With r2SCAN+rVV10, we obtain for Ba1 Bi1 Pd2 Sb1 in No. 11 a unit cell volume (Z = 2) of 250.3 Å³.
Calculations on Mo1 Pd1 Ti1 in No. 129 with GGA-PBEsol yield a cell volume of 90.68 Å³, a number of atoms in the cell of 6 and a volume per atom of 15.11 Å³.
With GGA-PBEsol, we obtain for Ir7 Pb1 in No. 225 a unit cell volume (Z = 4) of 478.6 Å³.
Calculations on Ag4 O1 S1 in No. 215 with DFT-LDA yield a cell volume V of 122.0 Å³ and a number of atoms in the cell of 6.